Computed values

* Ga3AlP4 (P-43m): r2SCAN meta-GGA isochoric specific heat at 298 K 0.475 J/(g K)
* orthorhombic MgHf$_2$O$_5$ (Cmcm): r2SCAN meta-GGA isochoric specific heat at 298 K 0.329 J/(g K)
* cubic TiMnRhSi (F-43m): r2SCAN meta-GGA isochoric specific heat at 298 K 0.373 J/(g K)
* monoclinic Sc$_2$(SeO$_3$)(SeO$_4$)(TeO$_3$) (P2$_1$/c): r2SCAN meta-GGA isochoric specific heat at 298 K 0.519 J/(g K)
* ZnMoO4 (P21/c): r2SCAN meta-GGA isochoric specific heat at 298 K 0.500 J/(g K)
* monoclinic Co(NH$_3$)$_2$Cl$_2$ (C2/m): r2SCAN+U+rVV10 isochoric specific heat at 298 K 0.912 J/(g K)
* monoclinic Rb$_6$Sn$_5$I$_6$F$_{10}$ (C2/m): r2SCAN+rVV10 isochoric specific heat at 298 K 0.309 J/(g K)
* demicheleite-(Br) (BiSBr): r2SCAN+rVV10 isochoric specific heat at 298 K 0.222 J/(g K)
* orthorhombic Sc$_2$HfS$_5$ (Cmcm): r2SCAN meta-GGA isochoric specific heat at 298 K 0.420 J/(g K)
* triclinic ZnTaO$_3$F (P-1): r2SCAN meta-GGA isochoric specific heat at 298 K 0.372 J/(g K)
* pyrite-type SnO$_2$ (Pa-3): r2SCAN meta-GGA isochoric specific heat at 298 K 0.367 J/(g K)
* monoclinic Sc$_2$GeTe$_4$ (C2/m): r2SCAN+rVV10 isochoric specific heat at 298 K 0.251 J/(g K)
* monoclinic VO(SeO$_3$) (P2$_1$/c): r2SCAN+U isochoric specific heat at 298 K 0.563 J/(g K)
* Ba5Bi3F (I4/mcm): r2SCAN+rVV10 isochoric specific heat at 298 K 0.165 J/(g K)
* orthorhombic Na$_2$ZnSn$_2$S$_6$ (Fdd2): r2SCAN+rVV10 isochoric specific heat at 298 K 0.464 J/(g K)
* orthorhombic CuAlHfS$_4$ (Imma): r2SCAN meta-GGA isochoric specific heat at 298 K 0.393 J/(g K)